DFT results

- (010)-oriented orthorhombic Pd5PtGe3 surface (Amm2, No. 38), 17.3 Å slab: DFT-PBEsol density of states within about 0.2 eV of the Fermi level 0.266 states/eV per atom